r2SCAN with HSE06 band edges run on CaGaO(BO3) (Ccc2), point defect Mg(Ga), at the allowed chemical potentials that minimize its formation energy (remark: further charges may be stable) finished: formation energy in the 0 charge state with the Fermi level at the valence band maximum = 2.05 eV, formation energy in the -1 charge state with the Fermi level at the valence band maximum = 4.24 eV